Calculated properties

- Mn$_2$InC (P6$_3$/mmc, No. 194): DFT-r2SCAN energy above the convex hull 35 meV per atom, cohesive energy 4.18 eV/atom, DOS at E$_F$ 0.27 per eV per atom, bare electronic specific heat coefficient γ 2.52 mJ/(mol K²), ρ 7.63 g/cc
- Rh$_3$SiB (P2$_1$/m, No. 11): DFT-r2SCAN energy above the convex hull 64 meV per atom, cohesive energy 6.00 eV/atom, DOS at E$_F$ 0.51 per eV per atom, bare electronic specific heat coefficient γ 6.05 mJ/(mol K²), ρ 9.61 g/cc
- LaPd$_5$Sn$_2$ (Immm, No. 71): DFT-r2SCAN energy above the convex hull 104 meV per atom, cohesive energy 4.49 eV/atom, DOS at E$_F$ 0.60 per eV per atom, bare electronic specific heat coefficient γ 11.28 mJ/(mol K²), ρ 9.52 g/cc, energy of formation including the spin-orbit interaction -0.620 eV/atom
- Mg3Pd2PtZn3 (P-62m): DFT-r2SCAN energy above the convex hull 101 meV per atom, cohesive energy 3.10 eV/atom, DOS at E$_F$ 0.35 per eV per atom, bare electronic specific heat coefficient γ 7.38 mJ/(mol K²), ρ 8.04 g/cc, energy of formation including the spin-orbit interaction -0.489 eV/atom
- TiV$_3$Mo$_4$ (P4/mmm, No. 123): DFT-r2SCAN energy above the convex hull 40 meV per atom, cohesive energy 5.24 eV/atom, DOS at E$_F$ 1.05 per eV per atom, bare electronic specific heat coefficient γ 19.76 mJ/(mol K²), ρ 8.31 g/cc
- Sc$_2$Rh$_5$B$_2$P (P4/mbm, No. 127): DFT-r2SCAN energy above the convex hull 2 meV per atom, cohesive energy 6.01 eV/atom, DOS at E$_F$ 0.26 per eV per atom, bare electronic specific heat coefficient γ 6.0 mJ/(mol K²), ρ 8.46 g/cc
- CaLaPt10Sb2 (R-3): DFT-r2SCAN energy above the convex hull 25 meV per atom, cohesive energy 5.54 eV/atom, DOS at E$_F$ 0.67 per eV per atom, bare electronic specific heat coefficient γ 22.1 mJ/(mol K²), ρ 15.15 g/cc, energy of formation including the spin-orbit interaction -0.654 eV/atom
- AgInSn$_2$ (R3m, No. 160): DFT-r2SCAN energy above the convex hull 149 meV per atom, cohesive energy 2.83 eV/atom, DOS at E$_F$ 0.46 per eV per atom, bare electronic specific heat coefficient γ 4.28 mJ/(mol K²), ρ 7.32 g/cc, energy of formation including the spin-orbit interaction 0.119 eV/atom